RbTe [P6̄2m]; HSE06; conventional cell volume 581.9 Å³; number of atoms in the cell 12; volume per atom 48.49 Å³
Cd₂GaNO₂ [Cmc2₁]; SevenNet-l3i5 (machine-learned potential); unit cell volume (24 atoms) 359.6 Å³
CoPt₃O₆ [Cmmm]; r²SCAN+U; unit cell volume (Z = 2) 223.6 Å³
Ni₂CoMoO₆ [P1̄]; r²SCAN+U; unit-cell volume 431.2 Å³; number of atoms in the cell 40
MnVP₂ [Pmn2₁]; AM05; unit-cell volume (Z = 2) 95.83 Å³; volume per atom 11.98 Å³
Rh₂PtAl [P4/mmm]; PET-OMat-S (machine-learned potential); unit cell volume (4 atoms) 57.38 Å³
CuZnAuSiTe₄ [I4̄]; r²SCAN+rVV10; unit-cell volume 439.4 Å³; number of atoms in the cell 16
Sc₂FeIr [P4/mmm]; PBEsol; unit cell volume 62.12 Å³; number of atoms in the cell 4
Gd₂B₃C₂ [Cmmm]; r2SCAN; conventional cell volume (14 atoms) 174.4 Å³; volume per atom 12.46 Å³
Mn₂RhTe₆ [C2/m]; r²SCAN+rVV10; unit-cell volume (Z = 2) 461.3 Å³; volume per atom 25.63 Å³
NbRu6Al5 [Immm]; MACE-MPA-0 (machine-learned potential); unit cell volume 339.3 Å³; number of formula units Z 2; volume per atom 14.14 Å³
hexagonal VB₂; SevenNet-0 (machine-learned potential); volume of the conventional unit cell 23.59 Å³; number of formula units Z 1
rock-salt KH; PBEsol; cell volume V 176.1 Å³; number of atoms in the cell 8
T′-Pr₂CuO₄ [I4/mmm]; PBE; conventional cell volume (Z = 2) 187.9 Å³
SrBi₂B₄O₁₀ [P1̄]; r2SCAN; conventional cell volume 419.6 Å³; number of atoms in the cell 34
Ca₂₆CuF₅₄ [Immm]; r2SCAN; unit cell volume 2158 Å³; number of formula units Z 2; volume per atom 13.32 Å³
NbPt₄ [I4/m]; PET-OMAD-S (machine-learned potential); cell volume 153.3 Å³; number of atoms in the cell 10
CrNi₂Al [P4/mmm]; PBEsol; unit cell volume (4 atoms) 46.74 Å³
ZnNTe₃ [C2/m]; LDA; volume of the unit cell 469.3 Å³; number of formula units Z 4
AgSbSn₂ [P4/mmm]; r2SCAN; volume of the unit cell 98.00 Å³; number of atoms in the cell 4
orthorhombic LaFeO₃; PBE+D3; conventional cell volume (Z = 4) 243.0 Å³; volume per atom 12.15 Å³
Ta2NbSnS8 [Pmm2]; r²SCAN+rVV10; unit cell volume 247.3 Å³; number of atoms in the cell 12
Ta2Nb2MoRuN6 [P-6]; PBE; unit cell volume (12 atoms) 138.0 Å³
Hf2Si2SeS [P4mm]; PET-OMAD-S (machine-learned potential); unit cell volume 101.6 Å³; number of atoms in the cell 6